First-principles data

Crystal, Symmetry, Case, Method, Remark, Result
Mn-Fe-Pt-Ni compound Mn2Fe3Pt2Ni3, #123, -, AM05, doubtful, density of states within about 0.2 eV of the Fermi level 0.858 states/eV per atom; spin polarisation near the Fermi level -5.30 %; largest spin moment on one atom 3.250 μB
BaMgAsF, #129, "As vacancy, in the growth that favours it most", r2SCAN with HSE06 band edges, further charges may be stable, formation energy with Fermi level in mid gap 0.63 eV
diamond cubic Si, Fd-3m, S on Si's site, DFT-HSE06, -, net spin moment (charge +2) 0 μB; net spin moment (charge +1) 1 μB; net spin moment (charge 0) 0 μB
Sc4RuRh3, Pmmm, -, DFT-r2SCAN, -, states at the Fermi level 0.30 per eV per atom
Sr4Ca3MnO8, R-3m, -, r2SCAN+SOC, -, magnetic anisotropy constant 0.0027 MJ/m³; magnetic anisotropy energy 0.0041 meV per magnetic atom
BaCu2SiSeS3, #1, -, DFT-r2SCAN, -, hole Frohlich coupling 2.33; hole polaron binding 52 meV; hole polaron mass 2.1 m_e; mean longitudinal polar phonon 22 meV
Ag2SnAsSe4, #1, "neutral Se vacancy (next to 3 Ag, 1 As and 2 Sn), 32-atom cell", DFT-r2SCAN, -, mean outward shift of the defect site's first shell of neighbours 0.024 Å; largest shift of a host atom 0.492 Å
strontium palladium copper silicide (SrPdCuSi2), #119, -, DFT-r2SCAN, -, daylight through a 10 nm film 48 %; width of hyperbolic range 0.00 eV; mean interband ε2 from 800 to 2500 nm 19
aluminum tantalum nitride (AlTa3N6), #8, -, DFT-r2SCAN, -, formation energy -1.21 eV per atom
La4InSb2, I-42d, -, r2SCAN+rVV10, -, states at Fermi level with spin-orbit coupling 0.84 per eV per atom
K-Ga compound KGa, #62, -, DFT-r2SCAN, -, plasma frequency 2.20 eV; rms Fermi velocity 4.86 ×10⁵ m/s; resistivity times mean free path 54.4 ×10⁻¹⁶ Ω m²; lowest plasma frequency 0.68 eV; highest plasma frequency 3.68 eV; resistivity times mean free path along best axis 20.0 ×10⁻¹⁶ Ω m²
NiP on ZnS(110), -, -, r2SCAN with HSE06 band edges, this method failed its lab check, electron barrier 1.67 eV; hole barrier 1.69 eV
CaScAuSn, F-43m, -, DFT-r2SCAN, -, states at the Fermi level per eV per atom of its element (Ca 3d) 0.39; states at the Fermi level per eV per atom of its element (Sc 3d) 0.89; states at the Fermi level per eV per atom of its element (Au 5d) 0.046; states at the Fermi level per eV per atom of its element (Sn 5s) 0.022; states at the Fermi level per eV per atom of its element (Sn 5p) 0.15
CaSrBiAsO6, R3, -, SCAN, -, calculated band gap 2.54 eV
copper rhenium oxide (CuRe2O8), #2, -, DFT-HSE06, -, calculated band gap 3.70 eV
barium zirconium tin oxide (Ba2ZrSnO6), #225, -, DFT-r2SCAN, -, shear modulus 99.4 GPa; Young's modulus 248 GPa; Poisson ratio 0.25; density 6.67 g/cm³; hydrostatic bulk modulus 162 GPa; universal anisotropy index 0.01